{"formula": "Ni2Zn3Sn2", "sg": "P6_3/mmc", "xc": "DFT (r2SCAN)", "formation energy [eV per atom]": -0.19}
{"formula": "(H3O)2(N2O5)(NO3)2", "sg": "C2", "xc": "r2SCAN+rVV10", "formation energy [eV per atom]": -0.56}
{"formula": "C20H30Se", "sg": "C2", "xc": "r2SCAN+rVV10", "formation energy [eV per atom]": -0.05}
{"formula": "VO", "sg": "C2/m", "xc": "r2SCAN+U", "formation energy [eV per atom]": -2.10, "measured": "VO (face-centred cubic, Fm-3m): formation enthalpy = -431.8 kJ/mol (298 K)"}
{"formula": "Fr2PtH2", "sg": "I4/mmm", "xc": "vdW-DF2", "formation energy [eV per atom]": -0.39}
{"formula": "HoRh3O6", "sg": "C2/m", "xc": "DFT (r2SCAN)", "formation energy [eV per atom]": -1.63}
{"formula": "BSi2P", "sg": "I-42d", "xc": "PET-MAD-S 1.6+D3(BJ) (machine-learned potential)", "formation energy [eV per atom]": -0.23}
{"formula": "SrEuAg2Cu2Ge4", "sg": "C222", "xc": "hybrid DFT (HSE06)", "remark": "doubtful: it includes the strain energy of another functional's geometry", "formation energy [eV per atom]": -0.33}
{"formula": "AgYTe2", "sg": "I-42d", "xc": "DFT (PBEsol)", "formation energy [eV per atom]": -0.67}
{"formula": "Ti6MnGe", "sg": "R-3m", "xc": "DFT (r2SCAN)", "formation energy [eV per atom]": -0.17}
{"formula": "Hf2Co", "sg": "Pnma", "xc": "DFT (r2SCAN)", "formation energy [eV per atom]": -0.22}
{"formula": "Cs3CaHg2F9", "sg": "P-3m1", "xc": "DFT (r2SCAN)", "formation energy [eV per atom]": -2.71}